Task: estimate the PET-OMat-S+D3(BJ) (machine-learned potential) result for AgCuIn2Te4 (I-42m).
Answer: volume of the conventional unit cell 504.6 Å³, number of atoms in the cell 16 and volume per atom 31.54 Å³

Q: What does r2SCAN+rVV10 give for HgCd2 (Fmm2)?
A: The cell volume V (Z = 12) is 798.8 Å³ and the volume per atom is 22.19 Å³.